Task: estimate the r²SCAN+rVV10 result for GaTeI (Pnma).
Answer: elastic shear modulus 11 GPa and elastic modulus (E) 27 GPa

Q: What does r²SCAN+U give for PbV2O7 (Pa-3)?
A: The elastic shear modulus is 21 GPa and the elastic modulus (E) is 56 GPa.

Task: estimate the r²SCAN+rVV10 result for Ba4SnS5 (R-3m).
Answer: elastic shear modulus 26 GPa and elastic modulus (E) 66 GPa

Task: estimate the r²SCAN result for LaFe<sub>2</sub>Al<sub>9</sub> (P6/mmm).
Answer: elastic shear modulus 57.7 GPa, elastic modulus (E) 143 GPa, Poisson coefficient 0.24, ρ<sub>calc</sub> 3.94 g cm⁻³, B 92.6 GPa and elastic anisotropy index Aᵁ 0.41

Task: estimate the r²SCAN+rVV10 result for PaSc (P-6m2).
Answer: elastic shear modulus 44 GPa and elastic modulus (E) 110 GPa

In experiments on TlHgAsS3 (christite, P21/c), the density is 6.2 g/cm³ (directly measured, synthetic sample).
Q: What does r²SCAN+rVV10 give for TlHgAsS<sub>3</sub> (Cmce)?
A: The elastic shear modulus is 11.7 GPa, the elastic modulus (E) is 30.8 GPa, the Poisson coefficient is 0.32, the ρ<sub>calc</sub> is 6.36 g cm⁻³, the B is 28.3 GPa and the elastic anisotropy index Aᵁ is 0.57.

Q: What does r²SCAN give for A15 Zr<sub>3</sub>Sn?
A: The elastic shear modulus is 48.3 GPa, the elastic modulus (E) is 126 GPa, the Poisson coefficient is 0.30, the ρ<sub>calc</sub> is 7.28 g cm⁻³, the B is 106 GPa and the elastic anisotropy index Aᵁ is 0.44.

Task: estimate the r²SCAN+rVV10 result for Y<sub>3</sub>NTe<sub>3</sub> (Pnma).
Answer: elastic shear modulus 24 GPa and elastic modulus (E) 62 GPa

Task: estimate the r²SCAN+rVV10 result for La<sub>4</sub>Ir<sub>2</sub>Au (R-3m).
Answer: elastic shear modulus 16.0 GPa, elastic modulus (E) 42.1 GPa, Poisson coefficient 0.32, ρ<sub>calc</sub> 8.91 g cm⁻³, B 35.1 GPa and elastic anisotropy index Aᵁ 1.6

Q: What does r²SCAN+rVV10 give for BaSn3Te4 (Cmmm)?
A: The elastic shear modulus is 22.5 GPa, the elastic modulus (E) is 57.1 GPa, the Poisson coefficient is 0.27, the ρ<sub>calc</sub> is 5.99 g cm⁻³, the B is 41.6 GPa and the elastic anisotropy index Aᵁ is 3.8.

Q: What does r²SCAN+U give for Ba<sub>2</sub>MnTaO<sub>6</sub> (Pnma)?
A: The elastic shear modulus is 85.5 GPa, the elastic modulus (E) is 214 GPa, the Poisson coefficient is 0.25, the ρ<sub>calc</sub> is 7.49 g cm⁻³, the B is 140 GPa and the elastic anisotropy index Aᵁ is 0.27.

In the lab, TaSe2 (R3m) shows a density of 8.6 g/cm³ (3R). In the lab, TaSe2 (phase not stated) shows a bulk modulus of 44 GPa.
Task: estimate the r²SCAN+rVV10 result for 3R-TaSe<sub>2</sub>.
Answer: elastic shear modulus 29.8 GPa, elastic modulus (E) 73.8 GPa, Poisson coefficient 0.24, ρ<sub>calc</sub> 8.40 g cm⁻³, B 36.1 GPa and elastic anisotropy index Aᵁ 4.5

Q: What does r²SCAN give for HfCoZn<sub>2</sub> (Pmmn)?
A: The elastic shear modulus is 41.5 GPa, the elastic modulus (E) is 112 GPa, the Poisson coefficient is 0.35, the ρ<sub>calc</sub> is 10.5 g cm⁻³, the B is 127 GPa and the elastic anisotropy index Aᵁ is 1.8.

Q: What does r²SCAN give for ScRh<sub>2</sub>Al (Fm-3m)?
A: The elastic shear modulus is 95.8 GPa, the elastic modulus (E) is 244 GPa, the Poisson coefficient is 0.27, the ρ<sub>calc</sub> is 7.80 g cm⁻³, the B is 180 GPa and the elastic anisotropy index Aᵁ is 0.05.

Task: estimate the r²SCAN+rVV10 result for Ba<sub>3</sub>La<sub>3</sub>MgTe<sub>8</sub> (R-3m).
Answer: elastic shear modulus 19.4 GPa, elastic modulus (E) 49.8 GPa, Poisson coefficient 0.29, ρ<sub>calc</sub> 5.26 g cm⁻³, B 39.0 GPa and elastic anisotropy index Aᵁ 2.2

Task: estimate the r²SCAN result for Y2HfPt9 (P4/mmm).
Answer: elastic shear modulus 86.7 GPa, elastic modulus (E) 228 GPa, Poisson coefficient 0.31, ρ<sub>calc</sub> 17.4 g cm⁻³, B 203 GPa and elastic anisotropy index Aᵁ 0.31

Task: estimate the r²SCAN result for DyAl3C3 (P63/mmc).
Answer: elastic shear modulus 148 GPa, elastic modulus (E) 344 GPa, Poisson coefficient 0.16, ρ<sub>calc</sub> 5.31 g cm⁻³, B 169 GPa and elastic anisotropy index Aᵁ 0.02

Task: estimate the r²SCAN+U result for spinel MgIn2O4 (Fd-3m).
Answer: elastic shear modulus 65 GPa and elastic modulus (E) 170 GPa

Task: estimate the PBEsol result for NbV<sub>3</sub>Cr<sub>4</sub>Al<sub>4</sub> (P-3m1).
Answer: elastic shear modulus 56 GPa and elastic modulus (E) 150 GPa

Task: estimate the r²SCAN+rVV10 result for Rb<sub>4</sub>CdCl<sub>6</sub> (R-3c).
Answer: elastic shear modulus 11.1 GPa, elastic modulus (E) 28.1 GPa, Poisson coefficient 0.26, ρ<sub>calc</sub> 3.26 g cm⁻³, B 19.7 GPa and elastic anisotropy index Aᵁ 0.19

Task: estimate the r²SCAN result for AgCu<sub>3</sub>I<sub>4</sub> (Pmn2<sub>1</sub>).
Answer: elastic shear modulus 12 GPa and elastic modulus (E) 32 GPa

Q: What does r²SCAN give for TiV<sub>4</sub>W (F-43m)?
A: The elastic shear modulus is 34.3 GPa, the elastic modulus (E) is 97.3 GPa, the Poisson coefficient is 0.42, the ρ<sub>calc</sub> is 8.44 g cm⁻³, the B is 203 GPa and the elastic anisotropy index Aᵁ is 0.35.

Task: estimate the r²SCAN result for CaYRu<sub>2</sub>Si<sub>4</sub> (Pm).
Answer: elastic shear modulus 59.8 GPa, elastic modulus (E) 155 GPa, Poisson coefficient 0.30, ρ<sub>calc</sub> 5.16 g cm⁻³, B 127 GPa and elastic anisotropy index Aᵁ 0.61

Task: estimate the r²SCAN+rVV10 result for LiZn<sub>8</sub>InSe<sub>7</sub>S<sub>3</sub> (P2/m).
Answer: elastic shear modulus 24 GPa and elastic modulus (E) 62 GPa